DFT results

At the mBEEF level, η-AuSn₄ (Ccce) shows a calculated E_gap of 0.00 eV.
According to DFT (r2SCAN), CaAg₄Ga (F-43m) has a calculated E_gap of 0.00 eV.
At the DFT (r2SCAN) level, CrTa₃N₆ (P-1) shows a calculated E_gap of 0.07 eV.
According to hybrid DFT (HSE06), Cs8HfMo6O24 (C2/m) has a calculated E_gap of 5.58 eV.
Experimentally, Y3Sc2Al3O12 (Ia-3d) has a band gap of 6.0 eV (garnet, 298 K). At the G0W0 from r2SCAN level, Y₃Sc₂Al₃O₁₂ garnet (with r2SCAN cell and atomic positions) shows a calculated E_gap of 7.04 eV.
According to hybrid DFT (HSE06), FrCmSe₂ (R-3m) has a calculated E_gap of 2.58 eV.
At the HISS level, Zr₂CuAs₄ (P-4m2) (+1.5% (001) biaxial strain) shows a calculated E_gap of 0.00 eV.
At the HISS level, Y3Sc2 (C2/c) shows a calculated E_gap of 0.00 eV.